{"compound": "B4 Ru4 Y1", "space_group": "No. 86", "method": "r²SCAN", "remark": "metallic, and in good metals electrons carry most of the heat", "Pugh ratio (K/G)": 2.77, "P-wave velocity VP [km/s]": 6.71, "vt [km/s]": 3.32, "average sound speed v_avg [km/s]": 3.72, "ΘD [K]": 480, "minimal lattice thermal conductivity (k_min) [W m-1 K-1]": 1.4}
{"compound": "KSmTe2", "space_group": "R-3m", "system": "holes", "method": "r²SCAN with spin–orbit coupling", "maximum PF/τ at 300 K [×10¹⁰ W/(m K² s)]": 3.4, "maximum PF/τ at 600 K [×10¹⁰ W/(m K² s)]": 9.4, "maximum PF/τ at 900 K [×10¹⁰ W/(m K² s)]": 17}
{"compound": "Co1 N4 Ti6", "space_group": "No. 63", "method": "r²SCAN", "Co 3d electron count per atom (filled states)": 7.9, "centroid of the occupied Co 3d PDOS (EF = 0) [eV]": -2.29, "Ti 3d electron count per atom (filled states)": 2.7, "centroid of the occupied Ti 3d PDOS (EF = 0) [eV]": -3.02, "N 2p electron count per atom (filled states)": 4.2, "centroid of the occupied N 2p PDOS (EF = 0) [eV]": -5.45}
{"compound": "In4 Li1 S8 Sc1", "space_group": "No. 160", "method": "r²SCAN", "electric field gradient Vzz at Li [×10²¹ V/m²]": 0.00, "electric field gradient Vzz at Sc [×10²¹ V/m²]": 0.35, "scandium electric field gradient (EFG) asymmetry parameter": 0.00, "unsigned quadrupole coupling constant (QCC) of Sc [MHz]": 1.84, "highest ν_NQR(Sc) [MHz]": 0.394}
{"compound": "In1 Pt4 Y1", "space_group": "No. 216", "method": "r²SCAN", "mean atomic volume [Å^3/atom]": 18}
{"compound": "In2 Mg7", "space_group": "No. 162", "system": "neutral Mg_{In}, 27-atom simulation cell, In-rich chemical potentials", "method": "MACE-MPA-0 (machine-learned potential)", "ΔEf [eV]": 0.1}
{"compound": "Hf1 S2", "space_group": "No. 164", "system": "temperature: 300", "method": "Boltzmann equation in PET-OMAD, on a structure that the potential relaxed and DFT didn't", "directionally averaged lattice contribution to the thermal conductivity at 300 K (MLFF + BTE) [W m-1 K-1]": 10.63, "maximum directional lattice thermal conductivity κ_lat at T = 300 K (BTE with MLIP force constants) [W m-1 K-1]": 15.35, "smallest eigenvalue of κ_lat (ML potential, phonon BTE, T = 300 K) [W m-1 K-1]": 1.18, "ratio of κL along the most conductive direction to that along the least conductive at 300 K (Boltzmann transport, ML interatomic potential)": 13.02, "average isotopically pure lattice thermal conductivity at 300 K (BTE, machine-learning potential) [W m-1 K-1]": 10.71, "mode-averaged relative phonon linewidth ⟨Γ/ω⟩ (MLFF + BTE, 300 K) [%]": 3.05}
{"compound": "Hf2 S3 Se3 Ti1", "space_group": "No. 1", "method": "optB88-vdW", "remark": "doubtful: it includes the strain energy of another functional's geometry", "formation energy per atom [eV/atom]": -1.6}
{"compound": "As1 O3 Y1", "space_group": "No. 92", "method": "HSE", "calculated Eg [eV]": 4.4}
{"compound": "K2 O2", "space_group": "No. 71", "method": "r²SCAN", "electron m* (∥ a) [m0]": 0.72, "electron effective mass along [010] [m0]": 0.84, "effective mass of electrons along the crystallographic c axis [m0]": 0.90}
{"compound": "S1 Zr3", "space_group": "No. 63", "method": "r²SCAN", "superconducting transition temperature for μ* = 0.10 [K]": 0.87, "superconducting transition temperature for μ* = 0.16 [K]": 0.13}
{"compound": "Na2NiVF7", "space_group": "Imma", "method": "HSE", "optical permittivity ε_opt": 2.13, "refr. index": 1.46, "birefringence Δn": 0.020, "optical reflectivity at photon energies below Eg": 0.035, "electronic part of the polarisability (αel) [Å³ per formula unit]": 8.98}
{"compound": "Fe2 K1 Se3", "space_group": "No. 63", "method": "r²SCAN", "TMF [K]": 1750, "θCW [K]": -1260, "magnon energy bandwidth [meV]": 271, "maximum magnon propagation speed [km/s]": 85}
{"compound": "Pm-3n V3Sn(100)/F-43m SiC(100)", "method": "r²SCAN+rVV10 with HSE06 band edges", "remark": "this method failed a lab check: a barrier's change between two metals on one substrate", "ΦBn [eV]": 0.48, "ΦBp [eV]": 1.75}
{"compound": "Al1 H3 Na1", "space_group": "No. 44", "method": "r²SCAN", "electric field gradient Vzz at Na [×10²¹ V/m²]": 0.65, "sodium electric field gradient (EFG) asymmetry parameter": 0.05, "unsigned quadrupole coupling constant (QCC) of Na [MHz]": 1.64, "highest ν_NQR(Na) [MHz]": 0.818, "electric field gradient Vzz at Al [×10²¹ V/m²]": -1.76, "aluminum electric field gradient (EFG) asymmetry parameter": 0.71}
{"compound": "InSeF", "space_group": "C2/m", "system": "sheet, 1 layer", "method": "rev-vdW-DF2", "cleaving energy [J m-2]": 0.2}
{"compound": "2H-NbS2", "method": "r²SCAN+rVV10", "largest spin magnetic moment in an atom-centered sphere [μ_B]": 0.42}
{"compound": "Ag1 Al1 F6 Zn1", "space_group": "No. 163", "system": "Sr_{Ag}, under the most favorable growth conditions for the defect", "method": "r²SCAN with HSE06 band edges", "remark": "further charges may be stable", "formation energy (charge +1, Fermi level at VBM) [eV]": -1.24}
{"compound": "Ir5 Y4 Zr1", "space_group": "No. 123", "method": "r²SCAN", "formation energy per atom [eV/atom]": -0.9}
{"compound": "K1 P1 Te2 Y2", "space_group": "No. 164", "method": "r²SCAN+rVV10", "density [g/cm^3]": 4.62, "decomposition energy (negative if stable) [meV per atom]": 52, "cohesive energy of the solid [eV/atom]": 4.71}
{"compound": "Ga5 Rh3 Y2", "space_group": "No. 72", "method": "r²SCAN", "unscreened plasma frequency [eV]": 2.51, "√⟨v_F²⟩ [×10⁵ m/s]": 3.45, "product of resistivity and mean free path [×10⁻¹⁶ Ω m²]": 28.8, "plasma frequency along the direction where it is lowest [eV]": 2.25, "max. plasma freq. [eV]": 2.63, "ρλ product along the best axis [×10⁻¹⁶ Ω m²]": 25.9}
{"compound": "CdSiP2 chalcopyrite", "method": "revPBE", "unit cell dimension a [angstrom]": 5.768, "c [angstrom]": 10.623, "lab value": "a = 5.678, c = 10.423 Å (tetragonal)"}
{"compound": "Au6 Ni1 V1", "space_group": "No. 123", "method": "WC", "remark": "doubtful: it includes the strain energy of another functional's geometry", "formation energy per atom [eV/atom]": 0.1}
{"compound": "Ag4 Y3 Zn2", "space_group": "No. 38", "method": "r²SCAN", "product of resistivity and electron mean free path along the least favourable axis [×10⁻¹⁶ Ω m²]": 21.8}
{"compound": "scheelite-type YVO4", "system": "H_{i}, under the most favorable growth conditions for the defect", "method": "r²SCAN with HSE06 band edges", "formation energy (charge +1, Fermi level at VBM) [eV]": -1.76, "formation energy (charge 0, Fermi level at VBM) [eV]": 1.35, "formation energy (charge -1, Fermi level at VBM) [eV]": 6.26}
{"compound": "Rh3 Sb4 U3", "space_group": "No. 220", "method": "r²SCAN", "avg. Bader vol. (U) [Å^3]": 21.4, "avg. Bader vol. (Rh) [Å^3]": 20.0, "avg. Bader vol. (Sb) [Å^3]": 25.5}
{"compound": "Mg1 Se3 Te1 Zn3", "space_group": "No. 156", "method": "r²SCAN", "formation energy per atom [eV/atom]": -0.9}
{"compound": "Co1 Ga3 Sc3 Si2", "space_group": "No. 189", "method": "r²SCAN", "ε2^inter(3 eV)": 22, "ε2^inter(5 eV)": 10}
{"compound": "Ba5Cu2In", "space_group": "I4/mcm", "method": "r²SCAN", "reflectance at a wavelength of 450 nm [%]": 43, "reflectance at a wavelength of 550 nm [%]": 57, "reflectance at a wavelength of 633 nm [%]": 56, "reflectance at a wavelength of 650 nm [%]": 56}
{"compound": "CuNiAsS2", "space_group": "Cmc21", "method": "r²SCAN", "remark": "metallic, and in good metals electrons carry most of the heat", "Pugh ratio (K/G)": 2.50, "P-wave velocity VP [km/s]": 5.50, "vt [km/s]": 2.81, "average sound speed v_avg [km/s]": 3.15, "ΘD [K]": 372, "minimal lattice thermal conductivity (k_min) [W m-1 K-1]": 0.97}
{"compound": "Rh2 Sc1 Sn1", "space_group": "No. 139", "method": "r²SCAN", "reflectance at a wavelength of 450 nm [%]": 43, "reflectance at a wavelength of 550 nm [%]": 46, "reflectance at a wavelength of 633 nm [%]": 48, "reflectance at a wavelength of 650 nm [%]": 49}
{"compound": "In1 Rh1 Ru1 Ti1", "space_group": "No. 216", "method": "HSE", "remark": "doubtful: it includes the strain energy of another functional's geometry", "formation energy per atom [eV/atom]": -0.8}